DFT results

* TiVMoC$_2$ (R3m, No. 160): r2SCAN meta-GGA conventional cell volume (hexagonal axes, Z = 3) 166.7 Å³
* YRh$_3$Al$_2$ (P6/mmm, No. 191): r2SCAN meta-GGA unit cell volume 100.3 Å³, number of formula units Z 1
* Ba2RhTaO6 (Fm-3m): AM05 cell volume 524.7 Å³, number of atoms in the cell 40
* LaHfSbO$_6$ (P312, No. 149): HSE06 hybrid DFT cell volume V 128.9 Å³, number of atoms in the cell 9
* KIrTe2 (P-3m1): r2SCAN meta-GGA volume of the conventional unit cell 112.9 Å³, number of atoms in the cell 4, volume per atom 28.23 Å³
* epsilon1-Cu$_3$Ge (Pmmn, No. 59): r2SCAN meta-GGA cell volume 99.02 Å³, number of atoms in the cell 8
* Al6NdLa2 (P6/mmm): r2SCAN meta-GGA unit-cell volume 226.4 Å³, number of atoms in the cell 9
* YIr2B2C (I4/mmm): r2SCAN meta-GGA volume of the conventional unit cell (Z = 2) 150.0 Å³
* ordered NaBr$_{0.25}$Cl$_{0.75}$ (Pm$\bar{3}$m, No. 221): GGA-PBEsol unit-cell volume (8 atoms) 183.6 Å³
* Pb2Mn2O7 (Fd-3m): r2SCAN meta-GGA unit-cell volume 1015 Å³, number of formula units Z 8
* WNb$_3$Se$_7$Te (P3m1, No. 156): GFN1-xTB (tight binding) unit cell volume (12 atoms) 212.5 Å³
* InB$_3$N$_4$ (P3m1, No. 156): GGA-PBEsol unit cell volume 63.02 Å³, number of formula units Z 1, volume per atom 7.877 Å³
* TiTa$_2$Si$_4$Ge$_2$ (P1, No. 1): PET-MAD-S 1.6 (machine-learned potential) unit cell volume (9 atoms) 132.2 Å³, volume per atom 14.68 Å³
* Y$_4$As$_2$PSe (P2/m, No. 10): r2SCAN meta-GGA unit cell volume (Z = 1) 192.2 Å³
* InTe (R3m): r2SCAN+D3(BJ) volume of the conventional unit cell (hexagonal axes, Z = 6) 431.5 Å³
* Ta$_5$Ru$_6$Pt (Immm, No. 71): r2SCAN meta-GGA conventional cell volume 372.9 Å³, number of atoms in the cell 24
* RuPt5 (P4/mmm): GGA-PBEsol cell volume 88.42 Å³, number of formula units Z 1, volume per atom 14.74 Å³
* VMo$_3$S$_8$ (Imm2, No. 44): PBE+D3(BJ) unit cell volume 407.3 Å³, number of formula units Z 2
* GaSiO$_3$ (I4$_1$/a, No. 88): r2SCAN0 unit cell volume 2515 Å³, number of formula units Z 32
* La$_2$CuSn (P2$_1$/m, No. 11): r2SCAN meta-GGA unit cell volume 233.4 Å³, number of atoms in the cell 8
* TiCoGe (Pnma, No. 62): SevenNet-l3i5 (machine-learned potential) unit cell volume (Z = 4) 166.1 Å³, volume per atom 13.84 Å³
* Li$_4$OBrCl (P4/nmm, No. 129): r2SCAN meta-GGA unit cell volume 198.2 Å³, number of formula units Z 2
* GaAlP2 (P3m1): GGA-PBE unit cell volume 83.49 Å³, number of formula units Z 1
* In2CaGe (Fm-3m): OFR2 cell volume (16 atoms) 395.9 Å³, volume per atom 24.74 Å³